Crystal  Space group  Theory  Result
hexagonal LiBa2InTe3  P63mc, No. 186  r2SCAN+rVV10  cell volume (14 atoms) 506.7 Å³; volume per atom 36.19 Å³
orthorhombic MoSiB4  Immm, No. 71  BEEF-vdW  volume of the unit cell 105.1 Å³; number of atoms in the cell 12; volume per atom 8.755 Å³
tetragonal Cs2NaLiSe2  P-4m2, No. 115  PBEsol  conventional cell volume 183.6 Å³; number of formula units Z 1
CV2  Pbcn  PBEsol  volume of the conventional unit cell (12 atoms) 127.6 Å³
In4P  P-3m1  r2SCAN  unit cell volume 126.3 Å³; number of atoms in the cell 5; volume per atom 25.26 Å³
A15 V3Ga  Pm-3n  MACE-MPA-0 (machine-learned potential)  volume of the conventional unit cell (8 atoms) 109.3 Å³
m-lanthanum niobate  -  PBEsol  cell volume V 325.8 Å³; number of formula units Z 4
orthorhombic Ca3Ir3Zn  Cmcm, No. 63  r2SCAN  cell volume 600.0 Å³; number of formula units Z 4; volume per atom 21.43 Å³
orthorhombic Rb16Fe15VF48  Fmmm, No. 69  r2SCAN+U  cell volume V (Z = 4) 4669 Å³
orthorhombic Pd2Pt2SiGe  Imma, No. 74  HSE06  unit cell volume 368.6 Å³; number of formula units Z 4; volume per atom 15.36 Å³
hexagonal Ti9PbSi2C6  P63/mcm, No. 193  r2SCAN  cell volume V (36 atoms) 452.5 Å³
LaRh3SiB  Cmcm  r2SCAN  cell volume (24 atoms) 399.6 Å³; volume per atom 16.65 Å³
hexagonal ZnMn3N2  P63/mmc, No. 194  r2SCAN  unit cell volume 132.1 Å³; number of atoms in the cell 12
tetragonal Zr5Ga2Ge  I4/mcm, No. 140  r2SCAN  unit-cell volume 646.7 Å³; number of formula units Z 4; volume per atom 20.21 Å³
rhombohedral InScO3  R3c, No. 161  r2SCAN  cell volume V (hexagonal axes, 30 atoms) 366.8 Å³; volume per atom 12.23 Å³
tetragonal Li3La  P4/mmm, No. 123  PET-OMat-S (machine-learned potential)  volume of the unit cell 108.1 Å³; number of formula units Z 1
tetragonal lithium cyanamide (Li2CN2)  I4/mmm, No. 139  r2SCAN+rVV10  unit cell volume (10 atoms) 115.0 Å³
Ti3B2  Cmmm  r2SCAN  unit cell volume 119.9 Å³; number of formula units Z 2
TiO(SO4)  Cmcm  r2SCAN+D3  unit cell volume (28 atoms) 386.7 Å³
rhombohedral Ti2AuC  R-3m, No. 166  MACE-MPA-0 (machine-learned potential)  cell volume V (hexagonal axes, 12 atoms) 170.0 Å³
Mg4P6ON12  I-43m  r2SCAN  volume of the conventional unit cell (Z = 2) 529.9 Å³
hexagonal Zr6Ga2Al  P-62m, No. 189  r2SCAN  unit cell volume (Z = 1) 188.3 Å³
cubic Ba4Zr3SnO12  Im-3m, No. 229  MACE-MPA-0 (machine-learned potential)  volume of the unit cell (Z = 2) 609.4 Å³
orthorhombic CuInGaTe4  P222, No. 16  PBEsol  unit cell volume 210.4 Å³; number of formula units Z 1